DFT results

| Formula | Space group | Method | Result |
|---|---|---|---|
| Na2NiAlF7 | Imma | r2SCAN+U | Pugh's ratio B/G 1.74; longitudinal wave velocity 6.16 km s⁻¹; shear wave velocity 3.51 km s⁻¹; average speed of sound 3.91 km s⁻¹; Debye temperature (ΘD) 512 K; κL,min 1.4 W/m·K |
| Zn17MnSc | #160 | r²SCAN | net magnetic moment μ 0.2 μB per atom |
| IrRhCo2Ti2Si2 | #115 | r²SCAN | reflectivity (450 nm) 53 %; reflectivity (550 nm) 46 %; reflectivity (633 nm) 47 %; reflectivity (650 nm) 47 % |
| V3P2 | P4/m | r²SCAN | elastic constant C11 320 GPa; elastic constant C12 86.5 GPa; elastic constant C13 86.7 GPa; elastic constant C33 269 GPa; elastic constant C44 122 GPa; elastic constant C66 120 GPa |
| NiPtIrTi | #47 | DFT-LDA | average DOS within approximately ±0.2 eV of the Fermi level 0.764 states/eV per atom; average Fermi velocity 2.907 10⁵ m/s |
| CePb2CsCl8 | #10 | r2SCAN+U | mean atomic volume 35 Å^3/atom |
| Fe3MnP4 | #6 | r²SCAN | elastic constant C44 148 GPa; elastic constant C55 151 GPa; elastic constant C66 151 GPa; elastic constant C15 4.5 GPa; elastic constant C25 4.2 GPa; elastic constant C35 7.6 GPa |
| Bi3O4F | P2/c | r²SCAN | maximum phonon frequency 669 cm^-1; ωLO,max at Γ 661 cm^-1; mean phonon frequency 248 cm^-1; TD derived from the average phonon frequency 476 K; maximum phonon gap 24 cm^-1; zero-point energy (ZPE) 46.2 meV/atom |